NaUI4Cl2 (space group C2, no. 5) / r2SCAN+U / phonon contribution to the Helmholtz free energy (T = 50 K) 15 meV/atom / phonon contribution to the Helmholtz free energy (T = 100 K) 4 meV/atom / phonon contribution to the Helmholtz free energy (T = 200 K) -32 meV/atom / phonon contribution to the Helmholtz free energy (T = 298 K) -80 meV/atom / phonon contribution to the Helmholtz free energy (T = 600 K) -271 meV/atom / phonon contribution to the Helmholtz free energy (T = 1000 K) -583 meV/atom
Ag3NbSe2Te2 (space group Cmm2, no. 35), Cd_Ag (site 2 of 2), on 1 of 12 sublattice sites / revPBE0 / calculated gap between the highest occupied and lowest unoccupied levels 1.044 eV / total spin moment per cell 1 μ_B / largest on-site spin moment 0.393 μ_B
ZnS(10-10) [P63mc] [4H polytype] on top of Tm2O2S(0001) [P-3m1] / r2SCAN+rVV10 with HSE06 band edges (remark: 4f levels left out) / valence band offset Ev(ZnS) − Ev(Tm2O2S) 0.243 eV / conduction band offset Ec(ZnS) − Ec(Tm2O2S) -0.447 eV
Y2CuIn3 (space group P3m1, no. 156) / DFT-r2SCAN / shear modulus G 45.7 GPa / Young's modulus E 112 GPa / Poisson's ratio (μ) 0.23 / density 6.82 g/cm³ / bulk modulus (K) 68.2 GPa / elastic anisotropy index Aᵁ 0.31
K3LuGe2O7 (space group P63/mmc) / DFT-r2SCAN / 4s orbital population per Ge atom (occupied states) 0.5 / normalized first moment of the occupied Ge 4s projected density of states about the VBM -6.73 eV / 4p orbital population per Ge atom (occupied states) 1.0 / normalized first moment of the occupied Ge 4p projected density of states about the VBM -3.55 eV / 2p orbital population per O atom (occupied states) 5.1 / normalized first moment of the occupied O 2p projected density of states about the VBM -1.75 eV
magnesium indium selenide (space group R-3m, no. 166) / r2SCAN + SOC (remark: The undoped crystal's own electrons and holes change the coefficient by 10 μV/K or more up to 10¹⁹ per cm³ at 900 K, and the second set's often at heavier doping and lower temperature too. Those values, of which some even have their sign reversed, hang on the gap, and on giving electrons and holes the same relaxation time. r2SCAN usually makes a gap too narrow. HSE06 gives these bands a gap of 1.17 eV) / Seebeck coefficient Sa of the undoped material at 600 K -525 μV K⁻¹ / Seebeck coefficient Sa of the undoped material at 900 K -350 μV K⁻¹ / intrinsic Seebeck coefficient along the c axis at 600 K -677 μV K⁻¹ / intrinsic Seebeck coefficient along the c axis at 900 K -461 μV K⁻¹
Hf3C2S (space group P63/mmc, no. 194) / DFT-r2SCAN / density 11.61 g/cm³ / decomposition energy (negative if stable) -7 meV/atom / cohesive energy 7.57 eV atom⁻¹ / electronic DOS g(EF) 0.15 per eV per atom
BiIn2SbO8 (space group Cmmm, no. 65), calculated at 600 K / DFT-r2SCAN / intragrain lattice thermal conductivity along a for a grain size of 100 nm 6.8 W/(m·K) / κL along b in a single 100 nm grain 4.0 W/(m·K) / c-axis lattice thermal conductivity of a single 100 nm grain 7.2 W/(m·K)
Hf3NiRh2InAl2 (space group Amm2) / DFT-r2SCAN (remark: metallic, and in good metals electrons carry most of the heat) / bulk modulus divided by modulus of rigidity 2.52 / longitudinal elastic wave velocity (vl) 4.78 km s⁻¹ / transverse acoustic velocity 2.43 km s⁻¹ / average acoustic velocity 2.73 km s⁻¹ / Debye temperature 316 K / κ_min 0.81 W/(m·K)
Sr2CuOsO6 (space group I4/m) / r2SCAN+U / average Bader volume of Sr 15.7 Å³ / average Bader volume of Cu 8.8 Å³ / average Bader volume of Os 9.8 Å³ / average Bader volume of O 12.2 Å³
Na2AuSb (space group Cmcm), Au vacancy / r2SCAN+rVV10 with HSE06 band edges / acceptor ionization energy (0/-1) 0.17 eV / (0/-1) CTL below the CBM 0.50 eV
ordered AlAs0.25Sb0.75 (space group Pmm2, no. 25), in the Ga4AsSb3 lattice / DFT-PBEsol / calculated band gap 0.75 eV